Computed values

MoOs<sub>6</sub>Si<sub>3</sub> in No. 99; r2SCAN meta-GGA; net moment per formula unit: 0.00 μB
Tb3CuSnS7 in P63; r2SCAN meta-GGA (remark: 4f moments left out); net moment per formula unit: 0.00 μB